{"compound": "orthorhombic Ta₂V₃B₆", "space_group": "Cmmm", "method": "r2SCAN", "elastic constant C44 [GPa]": 233, "elastic constant C55 [GPa]": 262, "elastic constant C66 [GPa]": 225}
{"compound": "orthorhombic YAu₄Ge₂", "space_group": "Cmmm", "method": "r2SCAN", "real part of the dielectric function at 633 nm": -4.3, "Im(ε) at 633 nm": 17}
{"compound": "trigonal Co₂Ni₇", "space_group": "P3̄1m", "method": "r2SCAN", "average partial charge on cobalt by Bader partitioning [e]": 0.16, "average partial charge on nickel by Bader partitioning [e]": -0.05}
{"compound": "trigonal BaCrV₂O₈", "space_group": "P3̄m1", "method": "AM05", "magnetic moment per atom [μB per atom]": 0.17}
{"compound": "Ga in place of Ge or Si at the interface of PtSi(110) on Si0.5Ge0.5(111)", "system": "1.25×10¹⁴ per cm²", "method": "r2SCAN", "remark": "the Fermi level reaches a band edge; an idealized interface; this method failed its lab check", "Schottky barrier height for electrons, φBn [eV]": 0.66, "hole barrier height [eV]": -0.07}
{"compound": "YSi₂(101̄1) (P6/mmm) on PrB₆(111) (Pm3̄m)", "method": "r2SCAN+rVV10", "work of separation W_sep [J/m^2]": 1.33, "minimum distance across the interface d_min [Å]": 2.00, "work function difference (YSi₂ minus PrB₆) [eV]": 0.13}
{"compound": "orthorhombic MnCoSi", "method": "r2SCAN", "ε2 at 0.5 eV excluding the intraband (Drude) term": 16, "ε2 at 0.75 eV excluding the intraband (Drude) term": 20, "ε2 at 1 eV excluding the intraband (Drude) term": 27, "ε2 at 1.25 eV excluding the intraband (Drude) term": 28, "ε2 at 1.5 eV excluding the intraband (Drude) term": 29, "ε2 at 2 eV excluding the intraband (Drude) term": 25}
{"compound": "AlB2-type zirconium diboride", "space_group": "P6/mmm", "method": "RPA@r2SCAN", "formation energy from the elements [eV atom⁻¹]": -1.06, "lab value": "formation enthalpy = -322.14 kJ/mol (AlB2 type, 298 K)"}
{"compound": "triclinic MgZnNiMnTi₄O₁₂", "space_group": "P1", "method": "r2SCAN+U", "shortest Ti–O bond length [Å]": 1.87, "shortest Zn–O bond length [Å]": 2.01, "shortest Mg–O bond length [Å]": 2.04, "shortest Ni–O bond length [Å]": 2.06, "shortest Mn–O bond length [Å]": 2.08}
{"compound": "hexagonal ordered SrAuP₀.₅As₀.₅", "space_group": "P6̄m2", "system": "-1.2% [112̄0] uniaxial strain", "method": "MACE-MPA-0 (machine-learned potential)", "strain energy [meV atom⁻¹]": 1.091, "σ_uniaxial (tensile > 0) [GPa]": -1.189}
{"compound": "orthorhombic RbBi(SCN)₄", "space_group": "P2₁2₁2", "method": "r2SCAN", "elastic constant C44 [GPa]": 6.3, "elastic constant C55 [GPa]": 7.3, "elastic constant C66 [GPa]": 10.5}
{"compound": "YSi₂(101̄1) (P6/mmm) on CaP(101̄0) (P6̄2m)", "method": "r2SCAN+rVV10", "minimum distance across the interface d_min [Å]": 2.35, "interface dipole [eV]": 1.45}
{"compound": "rhombohedral BaRhSi₂", "space_group": "R3̄m", "method": "PET-OMAD-S (machine-learned potential)", "lowest ω_opt(Γ) (< 0 if imaginary) [cm-1]": 102.3}
{"compound": "kesterite Cu2ZnGeS4", "space_group": "I-4", "method": "r2SCAN", "mean linear CTE at 300 K [10⁻⁶/K]": 10.0, "linear thermal expansivity α averaged over the range 300–1000 K [10⁻⁶/K]": 11.0, "fully quasi-harmonic thermal expansion coefficient at 300 K [10⁻⁶/K]": 10.5, "mean Gruneisen coefficient γ(300 K)": 1.21, "thermal pressure coefficient at 300 K [MPa/K]": 2.4, "zero-point volume expansion [% of volume]": 0.62}
{"compound": "Si5O(PO4)6", "space_group": "R-3", "system": "Al on Si's site, site 6c at 0 0 0.43, in the growth that favours it most", "method": "r2SCAN with HSE06 band edges", "remark": "further charges may be stable", "ΔHf (EF = E_VBM + Eg/2) [eV]": -0.45}
{"compound": "hexagonal TbCuSi", "space_group": "P6₃/mmc", "method": "r2SCAN", "orbital-resolved DOS at EF for Tb 5d (eV⁻¹ per Tb atom)": 0.75, "orbital-resolved DOS at EF for Cu 3d (eV⁻¹ per Cu atom)": 0.076, "orbital-resolved DOS at EF for Si 3p (eV⁻¹ per Si atom)": 0.17}
{"compound": "monoclinic BaTi₂F₁₀", "space_group": "C2/c", "system": "gallium-for-titanium substitution (Ga_Ti)", "method": "r2SCAN with HSE06 band edges", "remark": "further charges may be stable", "emission FWHM at 300 K for electron capture in charge state 0 [eV]": 0.95}
{"compound": "trigonal CaVZnF₆", "space_group": "P312", "method": "HSE06", "magnetic moment per atom [μB per atom]": 0.33}
{"compound": "cubic RbAlO₂ (rubidium aluminate)", "space_group": "Fd3̄m", "method": "HSE06", "electronic dielectric constant": 2.60, "index of refraction": 1.61, "n_max − n_min": 0.000, "normal-incidence reflectivity from ε∞": 0.055, "electronic polarizability αe [Å³ per formula unit]": 5.37}
{"compound": "monoclinic EuSn₅I₁₂", "space_group": "C2/m", "method": "r2SCAN+rVV10", "average volume per atom [Å³/atom]": 41.2}
{"compound": "tetragonal Li₆BeZrF₁₂", "space_group": "I4₁/amd", "method": "r2SCAN", "Vzz at the Be nucleus [×10²¹ V/m²]": -0.041, "Be quadrupolar asymmetry parameter ηQ": 0.00, "absolute value of the nuclear quadrupole coupling constant of beryllium [MHz]": 0.053, "highest-frequency Be NQR line [MHz]": 0.026, "Vzz at the Zr nucleus [×10²¹ V/m²]": 1.76, "Zr quadrupolar asymmetry parameter ηQ": 0.00}
{"compound": "tetragonal Na₂CaP₄O₁₂", "space_group": "P4/nbm", "method": "r2SCAN", "electronic dielectric constant": 2.50, "ionic dielectric constant ε_ion": 4.42, "index of refraction": 1.58, "n_max − n_min": 0.045, "normal-incidence reflectivity from ε∞": 0.051, "electronic polarizability αe [Å³ per formula unit]": 18.3}
{"compound": "monoclinic Nb₂NiBi", "space_group": "P2₁/m", "system": "-0.5% (010) biaxial strain", "method": "r2SCAN+SOC", "density of electronic states g(E) within roughly 0.2 eV on either side of the Fermi level [states/eV per atom]": 0.815, "strain energy [meV atom⁻¹]": 0.222, "average in-plane stress (tensile positive) [GPa]": -0.520}
{"compound": "Ge (germanium)", "system": "tin–fluorine defect pair (Sn_Ge–Fᵢ)", "method": "HSE06", "Eb for Sn_Ge⁰ + Fᵢ¹⁺ ⇌ (Sn_Ge-Fᵢ)¹⁺ (energy released on pairing) [eV]": -0.02, "Eb for Sn_Ge⁰ + Fᵢ¹⁻ ⇌ (Sn_Ge-Fᵢ)¹⁻ (energy released on pairing) [eV]": 0.09}